OFR2 gives trigonal BiInAu3 in P3m1 ((0001) plane strained biaxially by +1%) (remark: doubtful) an E(ε) − E(0) of 1.549 meV/atom.

DFT-HSE06 predicts that cubic RhRuReGe in F-43m has an average volume per atom of 14.1 A^3/atom.

DFT-PBEsol gives tetragonal CuHfSc2 in P4/mmm (-1% uniaxial strain parallel to [001]) a lowest q = 0 optical phonon frequency ν_opt (minus sign if imaginary) of 106.2 cm-1.

DFT-r2SCAN predicts that orthorhombic Ir5Ni5La2 in Pmmm has a La 5d orbital occupancy per atom of 2.3, a mean energy of the filled lanthanum 5d states measured from the Fermi level of -2.97 eV, a La 4f orbital occupancy per atom of 0.2, a mean energy of the filled lanthanum 4f states measured from the Fermi level of -1.85 eV, a Ni 3d orbital occupancy per atom of 8.8 and a mean energy of the filled nickel 3d states measured from the Fermi level of -1.82 eV.